Q: What does PBE0 give for Cs2Mg2Au2SeS3 (Cm) (remark: doubtful: it includes the strain energy of another functional's geometry)?
A: The excess enthalpy over a mechanical mixture of Cmme CsMgAuS<sub>2</sub> and Cmme CsMgAuSe<sub>2</sub> is 1.441 meV atom⁻¹.